DFT results

Formula & Symmetry & Theory & Result \\
\hline
SrLaAsSe & P2/m & HSE06 & unit cell volume 242.2 Å³; number of atoms in the cell 8 \\
Au$_2$CaSrP$_2$ & P$\bar{3}$m1, trigonal & r2SCAN & cell volume V 131.8 Å³; number of formula units Z 1 \\
VTaP$_2$O$_{10}$ & P4mm, tetragonal & optB88-vdW & unit cell volume 163.1 Å³; number of formula units Z 1 \\
Ag$_3$Mg$_2$Ca & P4/mmm, tetragonal & HSE12 & volume of the unit cell (Z = 1) 125.6 Å³ \\
ordered Si$_{0.5}$Ge$_{0.5}$ & Pm, monoclinic & PBE & cell volume 175.6 Å³; number of atoms in the cell 8 \\
In$_2$HgTeSe$_3$ & Cm, monoclinic & PET-OMAD-S (machine-learned potential) & conventional cell volume 420.4 Å³; number of formula units Z 2; volume per atom 30.03 Å³ \\
Ta4WCN4 & P3m1 & PET-OMat-S (machine-learned potential) & cell volume 109.5 Å³; number of atoms in the cell 10; volume per atom 10.95 Å³ \\
SrMnV2O8 & P21/m & PBE+U & volume of the unit cell 345.4 Å³; number of atoms in the cell 24 \\
PtPdMg$_2$Ca & Cmcm, orthorhombic & PET-MAD-S 1.6 (machine-learned potential) & unit cell volume 414.6 Å³; number of atoms in the cell 20 \\
In2GaAlS6 & P-6m2 & LDA & unit cell volume 202.4 Å³; number of formula units Z 1 \\
Rb2Pb2S3 & C2/m & HISS & unit-cell volume (Z = 2) 475.9 Å³; volume per atom 33.99 Å³ \\
Sn$_2$HgCa$_6$Te$_9$ & P$\bar{3}$1m, trigonal & r2SCAN & volume of the conventional unit cell 581.8 Å³; number of atoms in the cell 18 \\